Computed values

Compound, Symmetry, System, Theory, Remark, Result, experimental value
La₂Rh₂GeSi, "P4mm, tetragonal", -, r2SCAN, -, "ωp 2.08 eV; RMS Fermi velocity 2.91 ×10⁵ m/s; resistivity–mean free path product (ρλ) 36.0 ×10⁻¹⁶ Ω m²; ωp,min 2.06 eV; largest principal value of ωp 2.09 eV; resistivity × MFP along the best axis 34.2 ×10⁻¹⁶ Ω m²", -
AuScAs₂O₇, "C2, monoclinic", -, r2SCAN shifted to the HSE06 gap with spin–orbit coupling, -, long-wavelength refractive index 1.93; electronic dielectric constant 3.71; real refractive index (589 nm) 1.97; Δn(λ → ∞) 0.081; double refraction for 589 nm light 0.083; constringence 28, -
paratellurite (TeO₂), -, -, revPBE+D3, -, enthalpy of formation -1.0 eV atom⁻¹, formation enthalpy -323.42 kJ/mol (298 K)
Na2TiCrSe4, P2/m, -, HSE06, -, net magnetic moment μ 0.5 Bohr magnetons per atom, -
K₆EuBr₈, "Fm3̄m, cubic", -, r2SCAN+rVV10, -, magnetization 0.15 T, -
Hf7TiO16, P1, Al on Ti's site, r2SCAN with HSE06 band edges, -, "zero-phonon energy for electron capture at a centre of charge 0 3.72 eV; lattice reorganization energy λ (e⁻ capture, initial q = 0) 1.32 eV; mean energy of the phonons coupled to electron capture by a center of charge 0 52 meV; lower limit on the Huang–Rhys factor for electron capture by a center of charge 0 25.3; classical energy barrier to non-radiative electron capture by the defect in charge state 0 1.09 eV; photoluminescence peak energy for radiative recombination of a conduction-band electron with the defect in charge state 0 2.40 eV", -
Zr5Sb3S, P63/mcm, (21-32) surface, PBEsol, -, E_surf 1.4 J m⁻², -
LiYCu₂P₂, "P3̄m1, trigonal", -, r2SCAN, -, volume 15 Å^3/atom, -
wurtzite AlN, -, Zn–H complex (Zn_{Al}–Hᵢ), PBE0, -, E(+1/0) - E_VBM 0.45 eV; E(0/-2) - E_VBM 4.46 eV, -
Sr₂CaRuO₆, "P2₁/c, monoclinic", -, r2SCAN, -, site-resolved magnetic moment (Ru) 1.09 Bohr magnetons, -
ScMgCo, "I4mm, tetragonal", -, r2SCAN, -, position of the reflectivity dip 470 nm; R at the reflectance dip 44 %, -
HgZnSSe, "R3m, rhombohedral", -, HSE06@PBE, -, calculated min. direct gap 1.207 eV, -
Al3GaS4Se2, Cm, on the lattice of Al3InS4Se2, PBEsol, without LO-TO splitting, highest-frequency Γ mode without LO–TO splitting 476 1/cm, -
orthorhombic perovskite BaTiO₃ (100) surface, -, "half a plane of BaO termination above TiO₂, from the bulk band edges", HSE06, -, surface electron affinity χ 1.0 eV, BaTiO3 (phase not stated): surface electron affinity 3.82 eV (conduction band minimum relative to vacuum)
Sc₃AgN, "Imma, orthorhombic", -, r2SCAN, -, enthalpy of formation -1.0 eV atom⁻¹, -
MnP₄O₁₂, "P2₁/c, monoclinic", -, HSE06, -, "calculated smallest direct band-gap energy Eg,dir 2.75 eV", -
Sc₆TaO₁₂, "R3̄, rhombohedral", -, r2SCAN, -, phonon free energy Fph(50 K) 64 meV/atom; phonon free energy Fph(100 K) 62 meV/atom; phonon free energy Fph(200 K) 54 meV/atom; phonon free energy Fph(298 K) 38 meV/atom; phonon free energy Fph(600 K) -47 meV/atom; phonon free energy Fph(1000 K) -216 meV/atom, -
PuO, "R3̄m, rhombohedral", -, TM, doubtful, D(E) averaged from about 0.4 eV below to about 0.4 eV above EF 1.096 states/eV per atom, -
amorphous Ni55N20Al14B11, -, -, r2SCAN, a learned potential made the glass, Kubo-Greenwood resistivity at 300 K 226 μΩ cm, -
Au₆GaAl, "I4/mmm, tetragonal", -, r2SCAN, -, enthalpy of formation -0.1 eV atom⁻¹, -
BaAuCu, P-6m2, -, r2SCAN, -, volume 26 Å^3/atom, -
I4/mmm NbPd3(001) on I-42m Cu2CdGeSe4(001), -, -, r2SCAN+rVV10, this method failed a lab check: work of separation, ideal work of separation 2.72 J m⁻², -
Sr2PdAl, R3m, "neutral Pd vacancy, 28-atom cell, from the pure elements", LDA, doubtful: it includes the strain energy of another functional's geometry, ΔEf 2.3 eV, -
CaLaCrMoO₆, "Pc, monoclinic", -, r2SCAN+U, -, zz component of the Mo electric-field-gradient tensor in its principal axis system -11.4 ×10²¹ V/m²; (Vxx − Vyy)/Vzz at the Mo site 0.22; Mo NQCC (absolute value) 6.06 MHz; highest nuclear quadrupole resonance frequency of molybdenum 1.80 MHz, -
Zn₂P₂Se₅S, "P1, triclinic", -, r2SCAN+D3(BJ), -, electron effective mass 0.22 m₀, -
Y8Ge3SbTe4, R-3m, -, r2SCAN+rVV10, -, interband ε2 at 0.5 eV 0.74; interband ε2 at 0.75 eV 0.28; interband ε2 at 1 eV 1.9; interband ε2 at 1.25 eV 8.1; interband ε2 at 1.5 eV 12; interband ε2 at 2 eV 12, -
CaLaCuTe₂Se, "Cmcm, orthorhombic", -, HSE06, -, calculated VBM–CBM gap 1.2 eV, -
KNiScCl6, P312, -, r2SCAN+U+rVV10, -, enthalpy of formation -1.9 eV atom⁻¹, -
C₉H₁₃Cl₂NO₂, "P2₁, monoclinic", -, r2SCAN+rVV10, -, E_above_hull 234 meV/atom; energy of cohesion 4.45 eV atom⁻¹; density 1.56 g/cm3, -
SrGaAlS₄, "P4/nbm, tetragonal", 600 K, r2SCAN, -, "median vg (heat carriers, highest-κ direction) 3.1 km s⁻¹; median lifetime of the phonons responsible for heat conduction along the easiest heat-flow direction 2.1 ps", -
KRuInH6, P312, -, r2SCAN, -, Ru NQCC (absolute value) 4.34 MHz; highest nuclear quadrupole resonance frequency of ruthenium 1.30 MHz; zz component of the In electric-field-gradient tensor in its principal axis system 28.6 ×10²¹ V/m²; (Vxx − Vyy)/Vzz at the In site 0.00; In NQCC (absolute value) 534 MHz; highest nuclear quadrupole resonance frequency of indium 89.0 MHz, -
Mn2Co2Pd2GaAl, P-4m2, -, r2SCAN, -, "ωp 5.68 eV; RMS Fermi velocity 8.16 ×10⁵ m/s; resistivity–mean free path product (ρλ) 13.4 ×10⁻¹⁶ Ω m²; ωp,min 5.67 eV; largest principal value of ωp 5.69 eV; resistivity × MFP along the best axis 13.3 ×10⁻¹⁶ Ω m²", -